Within DFT-HSE06, Ag2PbSe2S in Cmc21 is found to have a calculated E_g^dir of 0.08 eV.
Within DFT-r2SCAN, Hf2ON2 in P1 is found to have a calculated E_g^dir of 2.45 eV and a bandgap calculated with spin–orbit coupling (SOC) of 2.39 eV.
quadruple perovskite TmCu3Fe4O12 in Im-3 was studied in DFT-HSE06 (remark: 4f levels left out), where its calculated E_g^dir equals 2.03 eV.
V2O3F in Cmcm was studied in r2SCAN+U, where its calculated E_g^dir equals 1.31 eV.
Within DFT-HSE06, SrBe2H6 in C2/m is found to have a calculated E_g^dir of 4.85 eV and a bandgap calculated with spin–orbit coupling (SOC) of 4.17 eV.
Within DFT-HSE06, ScTeCl in Pmmn is found to have a calculated E_g^dir of 1.36 eV, a bandgap calculated with spin–orbit coupling (SOC) of 1.02 eV and a calculated spin-orbit-corrected direct band-gap energy of 1.29 eV.
InZrSbO6 in P2 was studied in r2SCAN+rVV10, where its calculated E_g^dir equals 3.74 eV.
SrGeP2 in I-42d was studied in DFT-HSE06, where its calculated E_g^dir equals 2.01 eV and its bandgap calculated with spin–orbit coupling (SOC) equals 1.32 eV.
Ge2O3F2 in P-1 was studied in DFT-HSE06, where its calculated E_g^dir equals 3.75 eV and its bandgap calculated with spin–orbit coupling (SOC) equals 3.47 eV.
Within GW (G0W0 from r2SCAN), LaCoTeO6 in P312 is found to have a calculated E_g^dir of 3.53 eV, a quasiparticle weight at the valence band maximum of 0.70, a spectral weight of the quasiparticle peak at the CBM of 0.71, a bandgap calculated with spin–orbit coupling (SOC) of 3.50 eV and a calculated spin-orbit-corrected direct band-gap energy of 3.50 eV.
RbNaTlF3 in P2_1/m was studied in DFT-HSE06, where its calculated E_g^dir equals 3.86 eV, its bandgap calculated with spin–orbit coupling (SOC) equals 3.69 eV and its calculated spin-orbit-corrected direct band-gap energy equals 3.71 eV.
Within r2SCAN+U, Li3FeIrO5 in P-1 is found to have a calculated E_g^dir of 0.48 eV and a bandgap calculated with spin–orbit coupling (SOC) of 0.43 eV.
Within DFT-HSE06, CsRbMgBr4 in P2_1/m is found to have a calculated E_g^dir of 5.35 eV and a bandgap calculated with spin–orbit coupling (SOC) of 5.28 eV.
Within DFT-HSE06, SrEuCl4 in P4/mmm is found to have a calculated E_g^dir of 3.77 eV.
Cm2Se2S in Cmcm was studied in DFT-HSE06, where its calculated E_g^dir equals 1.50 eV and its bandgap calculated with spin–orbit coupling (SOC) equals 0.90 eV.
PbScO(AsO4) in C2/c was studied in DFT-HSE06, where its calculated E_g^dir equals 4.78 eV, its bandgap calculated with spin–orbit coupling (SOC) equals 4.36 eV and its calculated spin-orbit-corrected direct band-gap energy equals 4.56 eV.
Within DFT-HSE06, HfGeO4 (hafnium germanate) in I4_1/a is found to have a calculated E_g^dir of 6.40 eV and a bandgap calculated with spin–orbit coupling (SOC) of 6.24 eV.
Within DFT-HSE06, Fr2AgBiF6 in Fm-3m is found to have a calculated E_g^dir of 5.22 eV, a bandgap calculated with spin–orbit coupling (SOC) of 3.85 eV and a calculated spin-orbit-corrected direct band-gap energy of 4.35 eV.
Ba2SeICl in P3m1 was studied in DFT-HSE06, where its calculated E_g^dir equals 3.98 eV, its bandgap calculated with spin–orbit coupling (SOC) equals 3.87 eV and its calculated spin-orbit-corrected direct band-gap energy equals 3.92 eV.
Rb2CaF4 in I4/mmm was studied in DFT-HSE06, where its calculated E_g^dir equals 8.08 eV and its bandgap calculated with spin–orbit coupling (SOC) equals 8.05 eV.
Na6Si3OS8 in P2_1/c (at the r2SCAN geometry) was studied in LC-ωPBE, where its calculated E_g^dir equals 9.85 eV.
RbKCd3O4 in Cm was studied in DFT-r2SCAN, where its calculated E_g^dir equals 0.82 eV.
Mg2GaVN4 in Pmn2_1 was studied in DFT-HSE06, where its calculated E_g^dir equals 3.74 eV and its bandgap calculated with spin–orbit coupling (SOC) equals 3.62 eV.
Within DFT-HSE06, ZnGaAlTe4 in I-4 is found to have a calculated E_g^dir of 2.50 eV, a bandgap calculated with spin–orbit coupling (SOC) of 1.65 eV and a calculated spin-orbit-corrected direct band-gap energy of 2.19 eV.
Within DFT-HSE06, Rb4AgAuBi2 in C2/m is found to have a calculated E_g^dir of 1.49 eV, a bandgap calculated with spin–orbit coupling (SOC) of 1.10 eV and a calculated spin-orbit-corrected direct band-gap energy of 1.43 eV.
α-TiNI in Pmmn was studied in r2SCAN+rVV10, where its calculated E_g^dir equals 0.06 eV and its bandgap calculated with spin–orbit coupling (SOC) equals 0.00 eV.
MgCN2 in I-42d was studied in DFT-HSE06, where its calculated E_g^dir equals 5.74 eV.
Within DFT-r2SCAN, Na2HAt in P4/nmm is found to have a calculated E_g^dir of 3.73 eV, a bandgap calculated with spin–orbit coupling (SOC) of 3.16 eV and a calculated spin-orbit-corrected direct band-gap energy of 3.16 eV.
Within DFT-HSE06, Sr3AlAs3 in Pnma is found to have a calculated E_g^dir of 1.20 eV and a bandgap calculated with spin–orbit coupling (SOC) of 1.15 eV.
Within DFT-HSE06, C20H14Br2O2 in P-1 is found to have a calculated E_g^dir of 3.89 eV and a bandgap calculated with spin–orbit coupling (SOC) of 3.88 eV.
BaAmCl6 in R-3 was studied in DFT-HSE06, where its calculated E_g^dir equals 1.86 eV.
Within DFT-HSE06, Pd2Sc2O7 in Fd-3m is found to have a calculated E_g^dir of 3.07 eV and a bandgap calculated with spin–orbit coupling (SOC) of 3.06 eV.